DFT results

formula & symmetry & functional & result \\
\hline
half-Heusler GaPtTa & - & PET-OMAD-S (machine-learned potential) & lowest ω$_{opt}$(Γ) (< 0 if imaginary) 175.4 cm⁻¹; α$_V$/3 (300 K) 6.886 ×10⁻⁶ K⁻¹; macroscopic Grüneisen parameter at room temperature 1.728; Cp (300 K) 71.94 J/(mol K); entropy at 298.15 K 103.71 J/(mol K) \\
orthorhombic AuBi & #63 & DFT-PBEsol & lowest ω$_{opt}$(Γ) (< 0 if imaginary) 47.17 cm⁻¹; α$_V$/3 (300 K) 9.684 ×10⁻⁶ K⁻¹; macroscopic Grüneisen parameter at room temperature 0.834; Cp (300 K) 50.18 J/(mol K); entropy at 298.15 K 107.10 J/(mol K) \\
tetragonal BaMg$_2$Sb$_2$ & #139 & DFT (r2SCAN) & lowest ω$_{opt}$(Γ) (< 0 if imaginary) 50.15 cm⁻¹; α$_V$/3 (300 K) 17.29 ×10⁻⁶ K⁻¹; linear thermal expansivity normal to the c-axis at room temperature 17.66 ×10⁻⁶ K⁻¹; linear thermal expansion coefficient parallel to the c axis at room temperature 16.56 ×10⁻⁶ K⁻¹; macroscopic Grüneisen parameter at room temperature 1.487; Cp (300 K) 121.65 J/(mol K) \\
cubic Al$_3$Ga & #221 & PET-OMAD-S (machine-learned potential) & lowest ω$_{opt}$(Γ) (< 0 if imaginary) 115.3 cm⁻¹; α$_V$/3 (300 K) 23.95 ×10⁻⁶ K⁻¹; macroscopic Grüneisen parameter at room temperature 2.250; Cp (300 K) 97.92 J/(mol K); entropy at 298.15 K 128.48 J/(mol K) \\